Simulation summary

[r2SCAN+rVV10] CuAlO₂ (011̄2) [R3̄m] with a TbHg (100) [Pm3̄m] overlayer: d_min (film–substrate) = 2.25 Å, interface dipole = -0.03 eV
[r2SCAN+U] RbLiNpBr5 [C2/c]: average Rb Bader charge = 0.88 e, average Li Bader charge = 0.90 e, average Np Bader charge = 2.01 e, average Br Bader charge = -0.76 e
[r2SCAN+rVV10] C₂Si₃ [Cm] (remark: doubtful): average DOS within approximately ±0.2 eV of the Fermi level = 0.205 states/eV per atom
[r2SCAN] protactinium iron platinum silicide Pa₂FePt₃Si₄ [P4̄m2]: 5d-projected electron count per Pt site in the occupied bands = 8.8, platinum 5d band centre (filled states only, Fermi level at zero) = -5.03 eV, 3p-projected electron count per Si site in the occupied bands = 2.8, silicon 3p band centre (filled states only, Fermi level at zero) = -4.22 eV
[r2SCAN] terbium ruthenium germanide TbRu₂Ge₂ [I4/mmm]: optical absorption per unit volume of a small spherical particle in water between 400 and 700 nm = 17 μm²/μm³, optical absorption per unit volume of a small spherical particle in water between 700 and 1350 nm = 8.1 μm²/μm³
[rev-vdW-DF2] zirconium tin sulfide Zr₄SnS₁₀ [C2/m]: harmonic average of the effective mass of holes over crystal directions = 0.688 mₑ
[PBEsol] Zr2NiSi [P21/m]: lowest optical-branch frequency at the BZ center (negative for an imaginary mode) = 109.7 cm^-1
[HSE12] AlB3As4 [R3m], +2% uniaxial strain along [1-100]: computed band-gap energy = 0.9 eV
[r2SCAN+rVV10 with HSE06 band edges] Ni(111) on Al2O3(01−12) (corundum structure): Schottky barrier Φn = 4.29 eV; vs observed: Ni on Al2O3: Schottky barrier for electrons = 3.5 eV (approximate, MOCVD film on GaN, reverse bias -1 V, thermal I-V activation energy)
[r2SCAN+rVV10] AgZn2InTe4 [I-4]: computed band-gap energy = 0.9 eV
[r2SCAN] magnesium copper silicide MgCu₆Si₂ [P4/mmm]: real part of the dielectric constant at a wavelength of 633 nm = -9.8, ε2 at 633 nm = 13
[r2SCAN+rVV10] La[B(OH)₄](SO₄)·H₂O [P1̄]: absolute value of the nuclear quadrupole coupling constant of boron = 0.241 MHz, highest B NQR frequency = 0.121 MHz, principal EFG component Vzz at the S site = -1.61 ×10²¹ V/m², η of the EFG at S = 0.85, absolute value of the nuclear quadrupole coupling constant of sulfur = 2.70 MHz, highest S NQR frequency = 1.50 MHz
[r2SCAN+U+rVV10] potassium calcium titanium chloride KCaTiCl₆ [C2/c]: effective DOS Nv (T = 300 K) = 4.2e+20 cm^-3, energy offset ΔE to the next same-spin valence band = 0.00 eV, energy distance to the opposite-spin VBM = 1.82 eV
[MACE-MPA-0 (machine-learned potential)] yttrium scandium indium nitride YScIn₂N₄ [P4mm] (remark: without LO-TO splitting): ω_max(Γ) = 581 cm^-1
[r2SCAN, against HSE06's band edges] Ga2Al4O9 [P-3c1], interstitial Ag: donor ionisation energy (EC − ED) = 1.10 eV, acceptor charge transition level referenced to the VBM = 5.74 eV, deepest defect energy level (above the VBM or below the CBM, whichever is closer) = 1.98 eV
[PBEsol] intermetallic TiTa₂W₃ [P3̄m1]: basal-plane ρλ = 5.935 10⁻¹⁶ Ω m², c-axis resistivity scaling figure of merit (ρ0λ) = 7.607 10⁻¹⁶ Ω m², Poisson's ratio νH in the Hill approximation = 0.358, longitudinal sound speed in the polycrystalline material = 4.595 km/s, transverse sound velocity vt of the polycrystalline aggregate = 2.163 km/s, Debye temperature (elastic) = 286.3 K
[r2SCAN] intermetallic Sc₈Ni₂Al [C2/m]: Sc 3d PDOS at EF (states/eV/Sc atom) = 0.87, Ni 3d PDOS at EF (states/eV/Ni atom) = 0.23, Al 3p PDOS at EF (states/eV/Al atom) = 0.24
[r2SCAN+rVV10 with HSE06 band edges] GeSb₂Te₄ (0001) [R3̄m] grown on ZrO₂ (101) [P4₂/nmc]: band offset VBM(GeSb₂Te₄) − VBM(ZrO₂) = 3.54 eV
[r2SCAN with HSE06 band edges] BaGeTeO₆ [P312], interstitial O, at the defect's most favorable μ limit: formation energy at the VBM for charge state 0 = 2.80 eV, formation energy at the VBM for charge state -1 = 6.47 eV, formation energy at the VBM for charge state -2 = 11.56 eV
[r2SCAN] Sr₂AgCuSe₂F₂ [P4̄m2] (remark: has imaginary modes): high-frequency dielectric constant = 5.19, refractive index (RI) = 2.28, refractive index anisotropy (Δn) = 0.314, reflectance in the transparent region below the gap = 0.152, electronic polarizability = 21.4 Å³ per formula unit, highest LO frequency of the IR-active modes = 372 cm^-1
[r2SCAN+rVV10 with HSE06 band edges] C22H14 [P21], C vacancy, site 2a at 0.4 0.46 0.58, in equilibrium with the phases into which the crystal would decompose: formation energy at the VBM for charge state 0 = -0.03 eV, formation energy at the VBM for charge state -1 = 3.54 eV
[PET-OMat-S (machine-learned potential)] intermetallic Co₂Pt₅Ni₅ [C2/m], Ga-on-Pt substitution (next to 8 Ni and 4 Pt), sublattice concentration 1/15: substitutional energy = -1.2 eV
[r2SCAN+rVV10] NaBrF₆ [C2/m]: electron effective mass along an axis tilted 19 degrees from [101] = 2.1 mₑ, electron effective mass along the b axis = 5.3 mₑ, electron effective mass along an axis tilted 15 degrees from [101̄] = 23 mₑ
[r2SCAN] HfZr2TiN4 [P2/m]: worst-axis ρ0λ = 8.07 ×10⁻¹⁶ Ω m²
[r2SCAN] intermetallic Ba₄Sr₃Mg [P4/mmm]: cell volume per atom = 57 Å³/atom
[r2SCAN+D3(BJ)] C₄H₂₀Cl₆Ir₂O₆ [P1̄], (001)-plane biaxial strain: +0.8%: cell volume per atom = 11 Å³/atom
[r2SCAN] magnesium tantalum nitride Mg₂TaN₃ [Cmc2₁]: electron effective mass m* = 0.98 mₑ
[r2SCAN+rVV10] GeSb₂Te₄ (0001) [R3̄m] with a TaRu (101) [P4/mmm] overlayer: d_min (film–substrate) = 2.63 Å, interface dipole = 0.21 eV
[HSE06] Sn3Se4 [C2/m] (remark: doubtful: it includes the strain energy of another functional's geometry): enthalpy of formation = -0.3 eV per atom
[r2SCAN] Sc₁₀Ge₆C [P3̄1m]: DOS(EF) = 0.52 per eV per atom
[r2SCAN] intermetallic Pd₁₅PtIn₄ [P4/mmm]: CIE L* = 84, a* = -3, colour coordinate b* = 2, C* value in CIELAB color space = 4
[HSE06] intermetallic Zr₅Co [P4/mmm]: lowest optical-branch frequency at the BZ center (negative for an imaginary mode) = 65.49 cm^-1